Simulation summary

Mg2OS in #59 (evaluated at temperature T = 600 K) was studied in r2SCAN, where its frequency below which heat is carried (50%) equals 137 cm-1 and its frequency below which heat is carried (90%) equals 426 cm-1. Within r2SCAN, LaMnSbO in P4/nmm (at 600 K) is found to have a frequency below which heat is carried (50%) of 51 cm-1 and a frequency below which heat is carried (90%) of 189 cm-1. Y2GaSbO7 in #74 (evaluated at temperature T = 300 K) was studied in r2SCAN, where its frequency below which heat is carried (50%) equals 67 cm-1 and its frequency below which heat is carried (90%) equals 254 cm-1. Within r2SCAN, AlN in R3m (at 600 K) is found to have a frequency below which heat is carried (50%) of 215 cm-1 and a frequency below which heat is carried (90%) of 436 cm-1. Within r²SCAN+rVV10, Ba2MgAs2 in #36 (evaluated at temperature T = 600 K) is found to have a frequency below which heat is carried (50%) of 34 cm-1 and a frequency below which heat is carried (90%) of 85 cm-1. YAlTeO6 in #163 (evaluated at temperature T = 600 K) was studied in r2SCAN, where its frequency below which heat is carried (50%) equals 82 cm-1 and its frequency below which heat is carried (90%) equals 224 cm-1. Within r2SCAN, CuCo4GaSe8 in F-43m (at 300 K) is found to have a frequency below which heat is carried (50%) of 52 cm-1 and a frequency below which heat is carried (90%) of 119 cm-1. Ca3(BO3)As in P63/mmc (at 600 K) was studied in r2SCAN, where its frequency below which heat is carried (50%) equals 69 cm-1 and its frequency below which heat is carried (90%) equals 203 cm-1. SrSiO3 in #33 (evaluated at temperature T = 300 K) was studied in r2SCAN, where its frequency below which heat is carried (50%) equals 50 cm-1 and its frequency below which heat is carried (90%) equals 182 cm-1. Within r2SCAN, Sr2Cu(BO3)2 in #12 (evaluated at temperature T = 600 K) is found to have a frequency below which heat is carried (50%) of 80 cm-1 and a frequency below which heat is carried (90%) of 303 cm-1. MgZrPd2Bi2 in #122 (evaluated at temperature T = 300 K) was studied in r2SCAN, where its frequency below which heat is carried (50%) equals 37 cm-1 and its frequency below which heat is carried (90%) equals 72 cm-1. Ho(TeO3)Cl in #62 (evaluated at temperature T = 600 K) was studied in r2SCAN, where its frequency below which heat is carried (50%) equals 42 cm-1 and its frequency below which heat is carried (90%) equals 197 cm-1. BiMnSe2Br in #62 (evaluated at temperature T = 300 K) was studied in r²SCAN+rVV10, where its frequency below which heat is carried (50%) equals 29 cm-1 and its frequency below which heat is carried (90%) equals 111 cm-1. CaMg2TeO6 in #146 (evaluated at temperature T = 600 K) was studied in r2SCAN, where its frequency below which heat is carried (50%) equals 76 cm-1 and its frequency below which heat is carried (90%) equals 199 cm-1. Within r2SCAN, Ba2CaB2S6 in #12 (evaluated at temperature T = 300 K) is found to have a frequency below which heat is carried (50%) of 35 cm-1 and a frequency below which heat is carried (90%) of 145 cm-1. MnGa2SeS3 in P1 (at 600 K) was studied in r2SCAN, where its frequency below which heat is carried (50%) equals 43 cm-1 and its frequency below which heat is carried (90%) equals 76 cm-1. Within r2SCAN, cristobalite-type BAsO4 (evaluated at temperature T = 600 K) is found to have a frequency below which heat is carried (50%) of 94 cm-1 and a frequency below which heat is carried (90%) of 198 cm-1. Within r2SCAN, CuCoSnS4 in #74 (evaluated at temperature T = 600 K) is found to have a frequency below which heat is carried (50%) of 46 cm-1 and a frequency below which heat is carried (90%) of 130 cm-1. BaAg2ZnF8 in #2 (evaluated at temperature T = 300 K) was studied in r2SCAN, where its frequency below which heat is carried (50%) equals 39 cm-1 and its frequency below which heat is carried (90%) equals 153 cm-1. CaCoP4O12 in #15 (evaluated at temperature T = 300 K) was studied in r²SCAN+U, where its frequency below which heat is carried (50%) equals 50 cm-1. Within r2SCAN, ZnGeTeO6 in #149 (evaluated at temperature T = 600 K) is found to have a frequency below which heat is carried (50%) of 88 cm-1 and a frequency below which heat is carried (90%) of 353 cm-1. Within r²SCAN+rVV10, MgMn3Te4 in #115 (evaluated at temperature T = 300 K) is found to have a frequency below which heat is carried (50%) of 26 cm-1 and a frequency below which heat is carried (90%) of 55 cm-1. scheelite-type YVO4 (evaluated at temperature T = 300 K) was studied in r2SCAN, where its frequency below which heat is carried (50%) equals 88 cm-1 and its frequency below which heat is carried (90%) equals 239 cm-1. Within r2SCAN, Gd2Si2O7 in Pnma (at 600 K) is found to have a frequency below which heat is carried (50%) of 52 cm-1 and a frequency below which heat is carried (90%) of 141 cm-1.